formula; space group; functional; remark; result
rhombohedral H5 Na1 Rb4; R-3m; r2SCAN-L; -; unit cell volume (hexagonal axes, 30 atoms) 702.8 Å³
RbAuCl2; Pa-3; DFT (r2SCAN); -; unit cell volume (Z = 4) 529.9 Å³
tetragonal Hf4 N4 Sc1; I4/m; DFT (r2SCAN); -; "unit cell volume 232.2 Å³; number of atoms in the cell 18; volume per atom 12.90 Å³"
triclinic Hf1 N12 Ni11 Po1 Zr35; P1; DFT (r2SCAN); -; unit cell volume (Z = 1) 984.0 Å³
cubic monocalcium gallate (CaGa2O4); Fd-3m; PET-MAD-S 1.6 (machine-learned potential); -; "unit cell volume (Z = 8) 656.0 Å³; volume per atom 11.72 Å³"
monoclinic C6 Cl4 O2; P2_1/c; r2SCAN+D4; -; unit cell volume (Z = 2) 400.8 Å³
Pd2In3Al; Cmmm; AM05; -; "unit cell volume 494.6 Å³; number of formula units Z 4"
tetragonal Gd2 In8 Pt1; P4/mmm; PBE+U; -; unit cell volume (Z = 1) 271.8 Å³
tetragonal Al2 O8 P1 Ta1; I-4; r2SCAN+rVV10; -; unit cell volume (48 atoms) 894.2 Å³
tetragonal Cu1 Ge6 Ni3; I4/mmm; DFT (r2SCAN); -; "unit cell volume 586.8 Å³; number of formula units Z 4"
monoclinic Ag2 Na1 S6 Tl3; C2/m; DFT (PBEsol); -; "unit cell volume 491.8 Å³; number of formula units Z 2"
tetragonal Cs1 P4 Re4 Th1; P4/mmm; DFT (PBE); -; "unit cell volume 209.4 Å³; number of formula units Z 1"
trigonal elemental selenium (Se); P3_121; DFT (LDA); -; unit cell volume (3 atoms) 69.09 Å³
Ge2Te3; P-31m; r2SCAN+D4; -; "unit cell volume 343.3 Å³; number of formula units Z 2"
monoclinic Cl7 Na3 Pb2; Cm; r2SCAN+rVV10; -; unit cell volume (Z = 2) 590.4 Å³
BiTlF6; R-3; DFT (r2SCAN); doubtful: it relaxed to a cell whose proportions differ from the given one's by over 8%; unit cell volume (hexagonal axes, 24 atoms) 418.8 Å³
triclinic Au4 Mn1 Pd7; P-1; DFT (r2SCAN); -; unit cell volume (Z = 1) 189.4 Å³
Ni2PdCuIn2; P-6m2; DFT (r2SCAN); -; "unit cell volume 89.39 Å³; number of atoms in the cell 6"
monoclinic Ce3 N6 Nd2 Pr1; C2/m; DFT (r2SCAN); -; unit cell volume (24 atoms) 400.8 Å³
cubic Ge1 Si1 V6; Pm-3; DFT (r2SCAN); -; "unit cell volume 104.2 Å³; number of atoms in the cell 8"
cubic Au1 Ca2 N1; Fm-3m; DFT (PBE); -; "unit cell volume 314.7 Å³; number of formula units Z 4"
orthorhombic SrCuO2; -; DFT (r2SCAN); -; unit cell volume (16 atoms) 228.0 Å³
MgNiO2; Pmmm; SevenNet-l3i5 (machine-learned potential); -; unit cell volume (4 atoms) 38.11 Å³
monoclinic Cs4 Hg3 Se12 Si2 Zn3; C2/c; DFT (r2SCAN); -; "unit cell volume 2964 Å³; number of atoms in the cell 96"
cubic Ir3 W1; Pm-3m; TM; -; "unit cell volume (Z = 1) 57.64 Å³; volume per atom 14.41 Å³"
hexagonal LiO; P63/mmc; PBEsol+D3(BJ); -; "unit cell volume 63.60 Å³; number of atoms in the cell 8; volume per atom 7.950 Å³"
monoclinic silicon(IV) sulfide (SiS2); P2_1/c; rev-vdW-DF2; -; "unit cell volume 273.4 Å³; number of formula units Z 4"
orthorhombic O5 Ti1 Tl2; Pnma; DFT (r2SCAN); -; "unit cell volume 411.8 Å³; number of formula units Z 4; volume per atom 12.87 Å³"
hexagonal S4 Sb3; P6_3/m; SevenNet-l3i5 (machine-learned potential); -; "unit cell volume (14 atoms) 365.8 Å³; volume per atom 26.13 Å³"
orthorhombic Fe2 Mn2 O5; Cmcm; r2SCAN+U; -; "unit cell volume (Z = 4) 373.3 Å³; volume per atom 10.37 Å³"
monoclinic Cu8 Ge3; P2_1/m; r2SCAN+rVV10; -; "unit cell volume 272.4 Å³; number of atoms in the cell 22"
trigonal Br6 Cs2 Ge1 Pb1; P-3m1; r2SCAN+rVV10; -; unit cell volume (Z = 1) 366.1 Å³